Calculated properties

Calculations on Zr2Ti3Cr in R-3m with r2SCAN yield a unit cell volume (hexagonal axes) of 338.7 Å³ and a number of formula units Z of 3.

Calculations on Ir2PtNi in No. 119 with PET-OMat-S (machine-learned potential) yield a unit cell volume (Z = 2) of 111.2 Å³.

Calculations on rutile stannic oxide with r2SCAN yield a unit cell volume of 72.60 Å³ and a number of formula units Z of 2.

Calculations on SrPb2CdCl8 in No. 10 with r2SCAN+rVV10 yield a unit cell volume (Z = 1) of 356.2 Å³.

With SCAN+rVV10, we obtain for Mg2PtZn3 in No. 166 a unit cell volume (hexagonal axes, Z = 3) of 275.7 Å³.

Calculations on InY3Al2N6 in No. 8 with PET-MAD-S 1.6 (machine-learned potential) yield a unit cell volume of 350.4 Å³, a number of formula units Z of 2 and a volume per atom of 14.60 Å³.

Calculations on TaCoIr2 in No. 119 with rMS-RPBEl yield a unit cell volume of 110.9 Å³, a number of formula units Z of 2 and a volume per atom of 13.87 Å³.

Calculations on Ni3ZnGa2 in No. 164 with r2SCAN yield a unit cell volume (Z = 1) of 70.80 Å³.

Calculations on ordered Cs2Te0.5Se0.5 in No. 123 with vdW-DF-cx yield a unit cell volume of 309.8 Å³ and a number of atoms in the cell of 6.

With LDA, we obtain for RuPd2 in No. 164 a unit cell volume (18 atoms) of 248.9 Å³.

With PBEsol, we obtain for Nb3MoCoNiCu2 in Pmm2 a unit cell volume (Z = 1) of 112.6 Å³.

Calculations on Pd in Fm-3m with r2SCAN yield a unit cell volume of 59.95 Å³ and a number of atoms in the cell of 4.

With r2SCAN, we obtain for Hf2RhZn in Fm-3m (remark: doubtful) a unit cell volume of 281.6 Å³, a number of atoms in the cell of 16 and a volume per atom of 17.60 Å³.

With PBEsol, we obtain for SrCaPb2Te4 in No. 10 a unit cell volume of 270.1 Å³ and a number of formula units Z of 1.

With r2SCAN, we obtain for Al2Si2O7 in No. 41 a unit cell volume (Z = 4) of 565.8 Å³.

Calculations on Ba3SrNb2O9 in No. 164 with PET-OMat-S+D3(BJ) (machine-learned potential) yield a unit cell volume of 239.3 Å³, a number of formula units Z of 1 and a volume per atom of 15.95 Å³.